Simulation summary

compound; symmetry; theory; result
Cs4RbCa3Br12; Im-3m; r2SCAN+rVV10; "field gradient's asymmetry (Ca) 0.00; quadrupole coupling size (Ca) 3.22 MHz; highest NQR line (Ca) 0.691 MHz"
Hf6Pt7Al16; Fm-3m, #225; r²SCAN; field gradient's asymmetry (Hf) 0.00
LaNi2Pt; R-3m, #166; r²SCAN; "field gradient's asymmetry (La) 0.00; field gradient Vzz (Ni) 4.90 ×10²¹ V/m²; field gradient's asymmetry (Ni) 0.00"
Sc3RuPt2Ge3; Amm2, #38; r²SCAN; field gradient's asymmetry (Ru) 0.76
CdZn3Se4; P-43m, #215; r²SCAN; field gradient's asymmetry (Se) 0.00
HfPt2Ag; P4/mmm, #123; r²SCAN; "field gradient's asymmetry (Hf) 0.00; field gradient Vzz (Ag) 9.60 ×10²¹ V/m²; field gradient's asymmetry (Ag) 0.00"
KLi3Pa4S12; Im-3, #204; r²SCAN; "field gradient's asymmetry (Pa) 0.00; field gradient Vzz (S) 0.26 ×10²¹ V/m²; field gradient's asymmetry (S) 0.31; quadrupole coupling size (S) 0.444 MHz; highest NQR line (S) 0.226 MHz"
Mg3HgPo4; P-43m; r2SCAN+rVV10; field gradient's asymmetry (Po) 0.00